At the r2SCAN meta-GGA level, the copper zinc hafnium selenide Cu2ZnHfSe4 (I-42m) shows a unit cell volume of 366.8 Å³ and a number of formula units Z of 2.
According to SevenNet-l3i5+D3(BJ) (machine-learned potential), the gallium aluminum antimonide GaAl2Sb3 (Cc) has a unit cell volume of 690.5 Å³ and a number of formula units Z of 4.
According to PET-OMat-S (machine-learned potential), Ir2PtNi intermetallic (I-4m2) has a unit cell volume of 111.2 Å³ and a number of formula units Z of 2.
According to HSE06 hybrid DFT, CdAg2SiSTe3 (Cm) has a volume of the conventional unit cell (Z = 2) of 466.2 Å³ and a volume per atom of 29.13 Å³.
At the vdW-DF-C09 level, Ca2Pt3Au intermetallic (R-3m) shows a cell volume (hexagonal axes) of 341.6 Å³ and a number of atoms in the cell of 18.
According to r2SCAN meta-GGA, the gold indium selenide AuIn5Se8 (F-43m) has a cell volume (Z = 4) of 1479 Å³.
According to r2SCAN meta-GGA, BaPtZnAl2 (I4mm) has a conventional cell volume of 218.1 Å³ and a number of atoms in the cell of 10.
At the DFT (PBEsol) level, CuCoSbAs (P3m1) shows a unit-cell volume (Z = 1) of 63.99 Å³.